Computed values

## monoclinic Ta2O5(110)/orthorhombic Na2S5(001) heterojunction
r2SCAN+rVV10 with HSE06 band edges results
VBO (Ta2O5 relative to Na2S5): -1.63 eV
CBO (Ta2O5 relative to Na2S5): 0.28 eV

## I-42d MgGeP2(110) on I-42d AgGaS2(110)
r2SCAN+rVV10 with dielectric-dependent hybrid r2SCAN band edges results
remark: not checked against measurements
VBO (MgGeP2 relative to AgGaS2): 0.52 eV
CBO (MgGeP2 relative to AgGaS2): 0.13 eV

## I-42m Cu2CdSnTe4(101) on Pnma CsPbBr3(010)
r2SCAN+rVV10 with HSE06 band edges results
VBO (Cu2CdSnTe4 relative to CsPbBr3): 0.946 eV

## trigonal Te(10-10)/orthorhombic LaYO3(100) heterojunction
r2SCAN+rVV10 with HSE06 band edges results
VBO (Te relative to LaYO3): 2.85 eV
CBO (Te relative to LaYO3): -3.10 eV

## cubic ZnS(110)/rhombohedral GeTe(11-20) heterojunction
r2SCAN+rVV10 with HSE06 band edges results
VBO (ZnS relative to GeTe): -1.73 eV
CBO (ZnS relative to GeTe): 0.97 eV

## trigonal BaMg2Sb2(0001)/orthorhombic BaSiO3(001) heterojunction
r2SCAN+rVV10 with HSE06 band edges results
VBO (BaMg2Sb2 relative to BaSiO3): 4.59 eV
CBO (BaMg2Sb2 relative to BaSiO3): -0.70 eV

## trigonal SnS2(0001)/hexagonal BaAgSb(0001) heterojunction
r2SCAN+rVV10 with HSE06 band edges results
VBO (SnS2 relative to BaAgSb): -2.47 eV
CBO (SnS2 relative to BaAgSb): -0.539 eV

## cubic BaSnO3(100)/orthorhombic LaOS(201) heterojunction
r2SCAN+rVV10 with HSE06 band edges results
VBO (BaSnO3 relative to LaOS): -2.64 eV
CBO (BaSnO3 relative to LaOS): -2.57 eV

## cubic ZnSe(110)/half-Heusler LiZnP(110) heterojunction
r2SCAN+rVV10 with HSE06 band edges results
VBO (ZnSe relative to LiZnP): -0.911 eV
CBO (ZnSe relative to LiZnP): -0.422 eV

## pyrite-type RuTe2(100)/tetragonal BaTiO3(100) heterojunction
r2SCAN+rVV10 with HSE06 band edges results
VBO (RuTe2 relative to BaTiO3): 1.54 eV
CBO (RuTe2 relative to BaTiO3): -1.04 eV

## orthorhombic La3TaO7(100)/tetragonal Sr2ZnN2(001) heterojunction
r2SCAN+rVV10 with HSE06 band edges results
VBO (La3TaO7 relative to Sr2ZnN2): -2.25 eV
CBO (La3TaO7 relative to Sr2ZnN2): 1.05 eV

## rhombohedral CaSnF6(01-12)/rhombohedral MgTiO3(0001) heterojunction
r2SCAN+rVV10 with HSE06 band edges results
VBO (CaSnF6 relative to MgTiO3): -4.59 eV
CBO (CaSnF6 relative to MgTiO3): -1.88 eV

## orthorhombic Zn2SnO4(100) [spinel (110)]/MoSi2-type OsAl2(101) heterojunction
r2SCAN+rVV10 with HSE06 band edges results
VBO (Zn2SnO4 relative to OsAl2): -2.75 eV
CBO (Zn2SnO4 relative to OsAl2): -0.96 eV

## cubic CeO2(111)/rhombohedral MgPSe3(0001) heterojunction
r2SCAN+rVV10 with HSE06 band edges results
VBO (CeO2 relative to MgPSe3): -0.430 eV
CBO (CeO2 relative to MgPSe3): 0.0460 eV

## Fm-3m Mg2Ge(110) on Pnma GeS(001)
r2SCAN+rVV10 with HSE06 band edges results
VBO (Mg2Ge relative to GeS): 1.23 eV
CBO (Mg2Ge relative to GeS): -0.0352 eV

## Ama2 Sr2SnS4(010) on Pnma SrV2O6(001)
r2SCAN+rVV10 with HSE06 band edges results
VBO (Sr2SnS4 relative to SrV2O6): 2.62 eV
CBO (Sr2SnS4 relative to SrV2O6): 2.00 eV